With DFT-PBEsol, we obtain for In₃B₃As₂Sb₄ (P3m1) a volume of 22.6 Å³ per atom.
With DFT-r2SCAN, we obtain for Cs₂MgF₄ (cesium magnesium fluoride) (I4/mmm) an elastic constant (C11) of 71.7 GPa, an elastic constant (C12) of 33.8 GPa, an elastic constant (C13) of 21.0 GPa, an elastic constant (C33) of 52.5 GPa, an elastic constant (C44) of 11.9 GPa and an elastic constant (C66) of 38.9 GPa.
With DFT-r2SCAN, we obtain for Ni₄Y₃B₄N₃ (I4/mmm) an interband ε2 (0.5 eV) of 33, an interband ε2 (0.75 eV) of 11, an interband ε2 (1 eV) of 11, an interband ε2 (1.25 eV) of 12, an interband ε2 (1.5 eV) of 11 and an interband ε2 (2 eV) of 9.3.
With r2SCAN shifted to the HSE06 gap, we obtain for K₃Ag₂O₄ (potassium silver oxide) (Cmcm) a theoretical onset above band gap of 0.06 eV, an onset of direct absorption at 10 per μm of 2.10 eV and an efficiency of an ideal solar cell 0.5 μm thick by direct absorption of 14.8 %.
With DFT-r2SCAN, we obtain for the Ca-Y-Pt compound CaY₄Pt₅ (P4/mmm) a unscreened plasma energy of free electrons of 6.20 eV, a least unscreened plasma energy over polarisations of 5.93 eV, a lowest plasmon of 10.87 eV, a plasmonic quality −ε1/ε2 at 633 nm of 0.50, a sunlight absorbed by an opaque piece of 38 % and a daylight through a 10 nm film of 41 %.
Measurements on Bi (R-3m) find a bulk modulus of 30.973 GPa (298 K, isothermal). With BEEF-vdW, Reuss's bound, as under hydrostatic pressure, we obtain for rhombohedral Bi a bulk modulus of 22 GPa.
Calculations on SrGa₂Br₄ (strontium gallium bromide) (C2/m) with r2SCAN + SOC yield a valence spin splitting of 0.00 meV, a valence spin splitting coefficient α of 0.00 eV Å, a conduction spin splitting of 0.00 meV and a conduction spin splitting coefficient α of 0.00 eV Å.
Calculations on the point defect H_O in amorphous O₀.₆La₀.₂Al₀.₂ (arithmetic mean over sites) with DFT-HSE06 (remark: this method failed its lab check; a learned potential made the glass; the carrier often lies away from the defect) yield a transition level above valence band (+1/0) of 4.78 eV, a transition level below conduction band (+1/0) of 0.49 eV, a transition level above valence band (0/-1) of 4.46 eV, a transition level below conduction band (0/-1) of 0.80 eV, a transition level above valence band (+1/-1) of 4.62 eV and a transition level below conduction band (+1/-1) of 0.65 eV.
With r2SCAN+U, we obtain for TaFeBiNaO₆ (R3) a largest atomic moment of 3.97 μB, a magnetisation of 0.00 T and a lead of parallel spins over the best other order of -15 meV per magnetic atom.
With DFT-r2SCAN, we obtain for the Sc-Cu-Au compound ScCu₆Au₆ (Immm) a permittivity at 633 nm (ε1) of -8.0 and a permittivity at 633 nm (ε2) of 14.
Calculations on the La-Sc-Al compound La₃ScAl₈ (R3m) with DFT-r2SCAN yield an interband ε2 (0.5 eV) of 67, an interband ε2 (0.75 eV) of 64, an interband ε2 (1 eV) of 50, an interband ε2 (1.25 eV) of 38, an interband ε2 (1.5 eV) of 38 and an interband ε2 (2 eV) of 28.
With DFT-r2SCAN, we obtain for AgRhIrO₆ (silver rhodium iridium oxide) (P-31c) a field gradient Vzz (Ag) of 4.09 ×10²¹ V/m², a field gradient Vzz (Rh) of 2.74 ×10²¹ V/m², a field gradient's asymmetry (Rh) of 0.65, a field gradient Vzz (O) of -7.70 ×10²¹ V/m² and a field gradient's asymmetry (O) of 0.17.